At the r²SCAN with HSE06 band edges level, a Si_Sb center in tetragonal ScGeSbO₆ (P4₂nm, #102) (Δμ at the growth limit of lowest defect ΔHf) (remark: further charges may be stable) shows a defect formation energy at the valence band maximum (q = +1) of 3.62 eV, a defect formation energy at the valence band maximum (q = 0) of 3.02 eV and a defect formation energy at the valence band maximum (q = -1) of 4.17 eV. At the optB88-vdW level, monoclinic Hf₂TiSe₆ (C2/m, #12) (remark: doubtful: it includes the strain energy of another functional's geometry) shows an E_form of -1.30 eV/atom. According to r²SCAN+rVV10 shifted to the HSE06 gap, orthorhombic BaAuScTe₃ (Pnma, #62) has a refractive index n (λ → ∞) of 3.13, an ion-clamped dielectric constant of 9.80, a refractive index n (λ = 589 nm) of 4.00, a zero-frequency electronic birefringence Δn(0) of 0.184, an optical anisotropy Δn (589 nm) of 0.761 and a direct absorption edge (α = 1 μm⁻¹) of 1.11 eV. According to r²SCAN+rVV10, monoclinic C₆H₄Cl₂N₂O₂ (P2₁/c, #14) has a minimum hydrogen–nitrogen bond distance d_min of 1.01 Å, a minimum carbon–hydrogen bond distance d_min of 1.08 Å, a minimum oxygen–nitrogen bond distance d_min of 1.24 Å, a minimum carbon–nitrogen bond distance d_min of 1.34 Å, a shortest C–C bond length of 1.37 Å and a minimum carbon–chlorine bond distance d_min of 1.72 Å. According to r²SCAN, Y2RuSi (Amm2) has a near-Fermi-level density of states (DOS, window half-width ≈ 0.2 eV) of 0.543 states/eV per atom and a mean Fermi speed of 3.464 10⁵ m/s. At the r²SCAN level, monoclinic Ba₂Sc₂O₅ (C2/c, #15) shows a main component Vzz of the EFG tensor at Ba of -13.4 ×10²¹ V/m², an electric field gradient asymmetry η at the barium nucleus of 0.87, an unsigned quadrupole coupling constant (QCC) of Ba of 76.7 MHz, a highest ν_NQR(Ba) of 42.9 MHz, a main component Vzz of the EFG tensor at Sc of -6.05 ×10²¹ V/m² and an electric field gradient asymmetry η at the scandium nucleus of 0.28. According to r²SCAN, tetragonal La₂Pd₉Bi (P4/mmm, #123) has a DOS(EF) (with SOC) of 0.24 per eV per atom. At the r²SCAN+rVV10 level, hexagonal CaAuBi (P6₃mc, #186) shows a minimum gold–bismuth bond distance d_min of 2.88 Å and a minimum calcium–gold bond distance d_min of 3.08 Å. At the r²SCAN level, hexagonal Lu₄O₅ (P6₃/mmc, #194) shows a mass per unit volume of 9.37 g/cm^3, an energy relative to competing phases of 196 meV per atom and a cohesive energy of 6.88 eV/atom. According to r²SCAN, tetragonal Sc₄TiPt₅ (P4/mmm, #123) has a ρλ figure of merit along the worst transport axis of 17.0 ×10⁻¹⁶ Ω m². At the r²SCAN+rVV10 level, cubic BaO (Pm3̄n, #223) shows an electron DOS effective mass of 0.54 m0, an effective DOS Nc (T = 300 K) of 1e+19 per cm³, a spacing of the two lowest CBs of 0.80 eV, a hole mass of 1.3 m0, a mdh* of 1.2 m0 and a valence band effective density of states Nv at 300 K of 3.5e+19 per cm³. According to r²SCAN, rhombohedral AlSiP (R3m, #160) ((112̄0) plane strained biaxially by +2.25%) has a calculated electronic band gap of 1.16 eV.